Formula; Symmetry; Method; Result
KNaMg2As2; No. 99; DFT (PBEsol); "volume of the conventional unit cell 148.7 Å³; number of atoms in the cell 6"
LuIrOSe2; P-3m1; vdW-DF-cx; "unit-cell volume 180.2 Å³; number of formula units Z 2; volume per atom 18.02 Å³"
Sc4As2SeS; P2/m; r2SCAN meta-GGA; "unit cell volume (8 atoms) 158.6 Å³; volume per atom 19.82 Å³"
GaB3N2As2; No. 38; DFT (PBEsol); "conventional cell volume 179.9 Å³; number of atoms in the cell 16"
Zr2Ge; No. 139; DFT (PBEsol); "cell volume 233.0 Å³; number of formula units Z 4"
rock-salt BaS; -; r2SCAN+rVV10; "volume of the conventional unit cell 261.2 Å³; number of atoms in the cell 8"
Ca4Pt; No. 221; DFT-LDA; "cell volume 164.3 Å³; number of atoms in the cell 5"
PrMn2Si2; No. 139; r2SCAN meta-GGA; "volume of the unit cell 180.5 Å³; number of atoms in the cell 10"
Ir2Mo2Si3Ge; P4mm; DFT-LDA; "conventional cell volume (8 atoms) 107.4 Å³; volume per atom 13.42 Å³"
NiIr2O6; P42/mnm; r2SCAN meta-GGA; "volume of the conventional unit cell (18 atoms) 184.7 Å³; volume per atom 10.26 Å³"
PtSe2Br6; No. 2; r2SCAN+rVV10; volume of the conventional unit cell (Z = 2) 538.6 Å³
CaZrO3; No. 99; SevenNet-l3i5 (machine-learned potential); "unit cell volume (Z = 1) 74.28 Å³; volume per atom 14.86 Å³"